First-principles data

Ca2Bi2O5 [P21/c] by r2SCAN -> mean Ca Bader volume 12.4 Å3, mean Bi Bader volume 20.0 Å3, mean O Bader volume 15.4 Å3
Sc4AlC2Sb [P-6m2] by r2SCAN (remark: metallic, and in good metals electrons carry most of the heat) -> bulk modulus divided by modulus of rigidity 1.51, compressional wave velocity 6.75 km s⁻¹, S-wave velocity V_S 4.00 km s⁻¹, average speed of sound 4.43 km s⁻¹, T_Debye 505 K, κ_min 1.2 W/m-K
Li2AgIn8 [P4/mmm] by r2SCAN -> silver 4d occupation number per atom 9.7, DOS-weighted average of E − E_F over occupied Ag 4d states -5.71 eV, indium 5s occupation number per atom 1.2, DOS-weighted average of E − E_F over occupied In 5s states -5.19 eV, indium 5p occupation number per atom 2.0, DOS-weighted average of E − E_F over occupied In 5p states -3.28 eV
PaNiBN [P4/nmm] by r2SCAN -> absorption cross section per unit volume of a small sphere in water from 400 to 700 nm 16 μm²/μm³, absorption cross section per unit volume of a small sphere in water from 700 to 1350 nm 4.8 μm²/μm³